Calculations on Mg2RhH7 (Fm-3m) with r2SCAN meta-GGA yield a net magnetic moment of 0.00 μB per formula unit. With r2SCAN+rVV10, we obtain for Sc2InSe4 (C2/m) a net magnetic moment of 0.00 μB per formula unit. Calculations on Mn2SiGe (P21) with HSE06 hybrid DFT yield a net magnetic moment of 7.04 μB per formula unit. Calculations on Er2CuAl (P4/mmm) with r2SCAN meta-GGA (remark: 4f moments left out) yield a net magnetic moment of 0.00 μB per formula unit. With r2SCAN meta-GGA, we obtain for Ca3Pt4ZnAl6 (Immm) a net magnetic moment of 0.00 μB per formula unit. With r2SCAN meta-GGA, we obtain for ZrNbCN (Pnma) a net magnetic moment of 0.00 μB per formula unit. Calculations on RbSrCl3 (Pm-3m) with r2SCAN meta-GGA yield a net magnetic moment of 0.00 μB per formula unit. With GGA-PBE, we obtain for WSb2O6 (P2_1/c) a net magnetic moment of 0.00 μB per formula unit. Calculations on Y2Te2S (Fddd) with r2SCAN+rVV10 yield a net magnetic moment of 0.00 μB per formula unit. Calculations on In2Ti3N4 (P-3m1) with DFT-LDA yield a net magnetic moment of 0.00 μB per formula unit. Calculations on CuIn2 (Fm-3m) with r2SCAN meta-GGA yield a net magnetic moment of 0.00 μB per formula unit. Calculations on V3IrNi3Si5 (R3m) with BEEF-vdW (remark: another spin order may be lower) yield a net magnetic moment of 1.24 μB per formula unit.